Calculated properties

[r2SCAN] Br1 H4 I1 Li1 Na1 O2 in Pm: shortest Li–neighbor distance in the first coordination shell = 1.980 Å, largest Li–ligand distance in the first coordination shell = 2.008 Å